First-principles data

zinc-blende MnO / PBEsol / unit cell volume (8 atoms) 104.8 Å³ / volume per atom 13.10 Å³
MoSiGe (space group P3212) / HISS / unit cell volume (9 atoms) 123.9 Å³ / volume per atom 13.77 Å³
Nb4ZnC2As (space group P-6m2, hexagonal) / BEEF-vdW / unit cell volume 117.0 Å³ / number of formula units Z 1 / volume per atom 14.63 Å³
Ag2CdSiSeTe3 (space group Cm) / r²SCAN / volume of the conventional unit cell (Z = 2) 479.6 Å³
Mg3Cu4Al (space group P4/mmm, tetragonal) / PBEsol / cell volume V 115.5 Å³ / number of atoms in the cell 8
MgAg (space group R-3m, rhombohedral) / PET-MAD-S 1.6 (machine-learned potential) / volume of the conventional unit cell (hexagonal axes, Z = 3) 107.8 Å³
Mg4HfSnO8 (space group P2/m, monoclinic) / MACE-MPA-0+D3(BJ) (machine-learned potential) / unit cell volume 158.9 Å³ / number of atoms in the cell 14
Ti3O5(OH)2 (space group C2/m) / HSE06 / unit cell volume 563.0 Å³ / number of atoms in the cell 48 / volume per atom 11.73 Å³
YPd3Au4 (space group Immm, orthorhombic) / r²SCAN+SOC / cell volume (Z = 2) 276.9 Å³
TaAu6Al (space group P4/mmm) / TM / unit-cell volume 136.3 Å³ / number of atoms in the cell 8 / volume per atom 17.04 Å³
cubic Li2S / SevenNet-0 (machine-learned potential) / volume of the unit cell 187.3 Å³ / number of formula units Z 4
BaSrPd2Ag (space group C2, monoclinic) / HSE06 / volume of the conventional unit cell 261.9 Å³ / number of atoms in the cell 10 / volume per atom 26.19 Å³
NiAl (space group P213, cubic) / r²SCAN / unit cell volume (8 atoms) 95.92 Å³
Sc7As3S6 (space group P-31m, trigonal) / r²SCAN / cell volume (16 atoms) 338.2 Å³
MnOCl (space group P21/m, monoclinic) / r²SCAN+rVV10 / unit-cell volume 98.58 Å³ / number of formula units Z 2
MoSi2-type FeAl2 (space group I4/mmm, tetragonal) / MACE-MPA-0 (machine-learned potential) / unit cell volume 74.60 Å³ / number of atoms in the cell 6
ordered Mg0.2Hg0.8Se0.2Te0.8 (space group Imm2, orthorhombic) / HISS+SOC / unit cell volume 653.7 Å³ / number of atoms in the cell 20
SrPbZrTiO6 (space group Pmm2, orthorhombic) / MACE-MPA-0 (machine-learned potential) / volume of the conventional unit cell (10 atoms) 140.4 Å³
RuPdSi4 (space group P4/mmm) / PBE / cell volume V 94.28 Å³ / number of formula units Z 1
ZrNbMo2N4 (space group Pmm2, orthorhombic) / PET-OMat-S (machine-learned potential) / unit cell volume (8 atoms) 85.47 Å³
La5SnBi2 (space group Pbam, orthorhombic) / r²SCAN+rVV10 / unit-cell volume (Z = 2) 550.7 Å³
CsPaO3 (space group R-3) / r²SCAN+rVV10 / unit cell volume (hexagonal axes) 641.1 Å³ / number of formula units Z 6
BaPtGe2 (space group Cmcm, orthorhombic) / r²SCAN / unit cell volume 374.4 Å³ / number of atoms in the cell 16
Cs3AlGe2O7 (space group C2/c, monoclinic) / r²SCAN / unit cell volume 1026 Å³ / number of formula units Z 4
Cu3Pd(P2O7)2 (space group P-1, triclinic) / r²SCAN+rVV10 / conventional cell volume (22 atoms) 257.0 Å³ / volume per atom 11.68 Å³
PbGa2O5 (space group Cmcm, orthorhombic) / r²SCAN / conventional cell volume (32 atoms) 399.0 Å³
SnSi2 (space group C2/m, monoclinic) / r²SCAN / volume of the unit cell (Z = 4) 293.1 Å³
KSnP (space group P63mc, hexagonal) / r²SCAN+rVV10 / volume of the conventional unit cell (Z = 2) 176.0 Å³
Al3B5N5P3 (space group P3m1, trigonal) / SCAN+rVV10 / unit cell volume 168.2 Å³ / number of atoms in the cell 16
CoCuGa3 (space group P3m1, trigonal) / r²SCAN / unit cell volume (Z = 1) 69.80 Å³
thiospinel CuTi2S4 / r²SCAN / volume of the conventional unit cell (Z = 8) 994.6 Å³
Gd3Ga5O12 (space group Ia-3d, cubic) / optB88-vdW / cell volume (160 atoms) 1939 Å³ / volume per atom 12.12 Å³